| Crystal | Space group | Functional | Theoretical band gap by G0W0, before the exciton [eV] |
|---|---|---|---|
| rhombohedral Y3InO6 | R-3 | G₀W₀@r2SCAN, before the exciton | 5.71 |